LuAg16Al8B7S32 (I-4, No. 82) by B3LYP => unit cell volume (Z = 2) 2582 Å³, volume per atom 20.17 Å³
Bi2MgRhO6 (P21/c, No. 14) by DFT (r2SCAN) => unit-cell volume 244.4 Å³, number of formula units Z 2, volume per atom 12.22 Å³
Pb2GeSn (R-3m) by HISS => cell volume (hexagonal axes) 820.4 Å³, number of atoms in the cell 24
PbCuO2 (Imma, No. 74) by DFT (r2SCAN) => volume of the conventional unit cell 226.9 Å³, number of formula units Z 4
TiAu4Al (C2/m, No. 12) by DFT (r2SCAN) => volume of the unit cell (Z = 2) 199.4 Å³
C28H20F4N6 (P21/m, No. 11) by PET-OMAD-S+D3(BJ) (machine-learned potential) => conventional cell volume (Z = 2) 1168 Å³
RuAl5 (P-3m1, No. 164) by hybrid DFT (HSE06) => cell volume V 92.99 Å³, number of formula units Z 1
Sc2N (P63mc, No. 186) by r2SCAN+D3(BJ) => cell volume (Z = 2) 94.81 Å³
RaBa3Nb2O9 (P63/m, No. 176) by r2SCAN+rVV10 => conventional cell volume 529.2 Å³, number of formula units Z 2
WAuNi2 (I-4m2, No. 119) by MACE-MPA-0 (machine-learned potential) => unit cell volume 109.5 Å³, number of atoms in the cell 8, volume per atom 13.69 Å³
CdScInO4 (Imma, No. 74) by DFT (PBEsol) => volume of the unit cell (Z = 4) 374.4 Å³
TaSi3C4 (P3m1, No. 156) by DFT (PBEsol) => volume of the conventional unit cell 90.30 Å³, number of atoms in the cell 8